Simulation summary

Compound  Symmetry  Case  Theory  Remark  Result
tetragonal Mg₂BC₂  I4/mmm, tetragonal  -  GGA-PBEsol  -  DOS within ~0.4 eV of E_F 0.193 states/eV per atom; arithmetic mean of the Voigt and Reuss shear moduli 45.99 GPa; Young's modulus (Voigt–Reuss–Hill average) 120.8 GPa; maximum zone-centre vibrational frequency of the computational cell 1467 cm⁻¹; ν_VRH 0.313; longitudinal sound velocity v_l (polycrystalline) 8.348 km/s
rhombohedral HfTi₂N₂  R-3m, rhombohedral  double counting: following, bands: r2scan, kelvin: 600, wavelength: 5000  r2SCAN+DMFT at 600 K with no U on the anions, paramagnetic, from the conductivity under 0.5 eV  -  plasma energy ħω_p from σ_1(ω) below 0.5 eV in dynamical mean-field theory 3.86 eV
cubic Cu₃As₄O₆F₆  I23, cubic  -  r2SCAN+U  -  E above hull 30 meV atom⁻¹; density 4.53 g cm⁻³
monoclinic SiP₂O₇  P2₁/c, monoclinic  -  r²SCAN  -  bulk modulus K 188 GPa
triclinic K₆Pb₂O₅  P-1, triclinic  (101) surface, top layer O, then 2 K  r²SCAN  -  E_surf 0.39 J m-2
tetragonal Ag₃Ga₂AlSe₆  I-4, tetragonal  temp. 300 K  r²SCAN  -  median MFP of heat-carrying phonons 14 nm; median group velocity of heat-carrying phonons 1.5 km/s; median lifetime of the phonons responsible for heat conduction 6.5 ps
crystalline AlV/amorphous HfSiO₄ gate stack, interfacial oxygen 2 nm⁻²  -  -  r²SCAN  a learned potential made the glass; this method failed its lab check  EWF 4.218 eV
rhombohedral LuScCS  R3m, rhombohedral  -  HSE12s  doubtful  computed min. direct gap 1.052 eV
orthorhombic Zr₆Co₂Ru  Immm, orthorhombic  -  r²SCAN  -  real part of the dielectric constant at a wavelength of 633 nm 3.0; dielectric loss factor ε″ at 633 nm wavelength 30
V2WRu  P4/mmm  -  r²SCAN  -  volume 13.8 Å³/atom
rhombohedral KSrSCl  R3m, rhombohedral  -  DFT-LDA  -  electron effective mass m* 0.37 m₀
cubic TlNbF₆  Fm-3m, cubic  -  HSE  -  computed direct gap E_g^dir 5.39 eV; computed E_gap with SO coupling 5.35 eV; computed smallest direct gap including spin–orbit coupling (SOC) 5.35 eV
LaCoP  I41md  +1.6% biaxial strain in the (001) plane  PET-OMat-S (machine-learned potential)  -  lowest zone-center optical phonon frequency (negative if imaginary) 80.46 cm⁻¹
hexagonal BaCuBi  P6₃/mmc, hexagonal  -  r2SCAN+rVV10  -  rigidity modulus 30 GPa; elastic modulus (E) 73 GPa
PbGe3Se2Te2  Cm  -  HSE  -  electron effective mass m* 0.21 m₀
trigonal V₂W₇  P-3m1, trigonal  -  r²SCAN  -  bare Drude plasma energy 6.39 eV; minimum principal-axis bare plasma energy ħω_p,min 6.18 eV; lowest plasmon energy ħω_pl 10.75 eV; −ε′/ε″ (633 nm) 0.04; solar energy absorption of an opaque layer 37 %; light transmittance τ_v of a 10 nm layer 19 %
calcite-type AlBO₃  -  electron carriers  r2SCAN + spin-orbit coupling  -  peak thermoelectric power factor per relaxation time at 300 K 7.8 ×10¹⁰ W/(m K² s); peak thermoelectric power factor per relaxation time at 600 K 19 ×10¹⁰ W/(m K² s); peak thermoelectric power factor per relaxation time at 900 K 31 ×10¹⁰ W/(m K² s)
Mn2AuN  P63/mmc  -  r²SCAN  -  total magnetic moment per atom 0.00 μB/atom
I4₁/amd TbVO₄(100) with a P-3m1 ZrS₂(0001) overlayer  -  -  r2SCAN+rVV10 with HSE06 band edges  4f levels left out  hole barrier from ZrS₂ into TbVO₄ 1.67 eV; electron barrier from TbVO₄ into ZrS₂ -1.11 eV
P6₃/mmc Ru(0001)/Im-3m Mo(100) interface  -  -  r2SCAN+rVV10  -  work of separation W_sep 5.12 J m-2; shortest nearest-neighbour distance across the interface 2.51 angstrom; Φ(Ru) − Φ(Mo) 1.10 eV
tetragonal HfAgZn  P4/nmm, tetragonal  -  r²SCAN  -  second-order elastic constant C11 160 GPa; second-order elastic constant C12 71.5 GPa; second-order elastic constant C13 103 GPa; second-order elastic constant C33 136 GPa; second-order elastic constant C44 76.5 GPa; second-order elastic constant C66 52.1 GPa
rhombohedral ZnB₂GeO₆  R-3, rhombohedral  -  MACE-MPA-0 (machine-learned potential)  -  lowest zone-center optical phonon frequency (negative if imaginary) 157.1 cm⁻¹
EuTiO₃Cl  -  slab model of the (100) surface, ca. 9 Å thick, outermost oxygen exchanged for sulfur  GGA-PBEsol  -  largest local magnetic moment (spin contribution) 6.170 μ_B
monoclinic LiAg₂NpSe₄  P2/m, monoclinic  -  r²SCAN  -  saturation magnetic polarisation J_s 0.15 T; spin polarization of the density of states at the Fermi level 23 %
SrZr4(PO4)6  R-3  P 2p core level, reference: CoP, in space group 62  r²SCAN  -  core-level binding energy referenced to the VBM 130.91 eV; core-level shift 1.41 eV; core-level binding energy shift due to initial-state effects -1.33 eV; final-state contribution to the core-level shift 2.75 eV
rhombohedral NaDySe₂  R-3m, rhombohedral  Mg_{Na} center, at the chemical potential limit most favorable to the defect  r2SCAN+rVV10 with HSE06 band edges  -  formation energy in the +1 charge state with the Fermi level at the valence band maximum -1.89 eV; formation energy in the 0 charge state with the Fermi level at the valence band maximum 0.68 eV
orthorhombic C₃H₁₀Cl₂N₂Pd  Pbcm, orthorhombic  -  r2SCAN+rVV10  -  E above hull 131 meV atom⁻¹; cohesive energy per atom 3.88 eV/atom; density 2.32 g cm⁻³
hexagonal Pb₅(PO₄)₃I  P6₃/m, hexagonal  -  r2SCAN + spin-orbit coupling  -  VB spin splitting 0.00 meV; valence-band spin-splitting coefficient α 0.00 eV Å; conduction band spin-splitting energy 0.00 meV; spin-splitting coefficient α for conduction electrons 0.00 eV Å
CaCu2O4  I41/a  -  HSE  -  computed band gap 2.29 eV
orthorhombic Sr(ClO₃)₂  Fdd2, orthorhombic  -  r²SCAN  -  number of electrons in occupied 3p states per Cl atom 2.4; band center ε_3p − E_VBM of occupied Cl states -6.67 eV; number of electrons in occupied 2p states per O atom 4.8; band center ε_2p − E_VBM of occupied O states -2.68 eV
orthorhombic ErBiW₂O₉  Pnma, orthorhombic  -  PBE0  4f levels left out  computed band gap 4.99 eV
Pnma P₂O₅(100)/Pm-3m BaSnO₃(110) interface  -  -  r2SCAN+rVV10  -  work of separation W_sep 1.25 J m-2; shortest nearest-neighbour distance across the interface 1.51 angstrom; dipole-induced potential shift at the interface 1.49 eV